Calculated properties

NV⁻ center in diamond with three Si atoms at side sites under (+2, +2, 0)% strain and with isotopic abundances of 0.5% ¹³C and 10% ²⁹Si by PBE (216 sites) and PyCCE -> a_iso(¹³C) at C1 127 MHz, nuclear memories per centre 0.430, spin dephasing time T2* 3.78 µs, transverse relaxation time T2 2.01 ms
negatively charged NV center in cubic SiC strained by (+1%, +1%, +1%) with ¹³C and ²⁹Si abundances of 3.55% and 0.5% by PBE (216 sites) and PyCCE -> a_iso(¹³C) at C1 47.9 MHz, nuclear memories per centre 0.510, spin dephasing time T2* 1.30 µs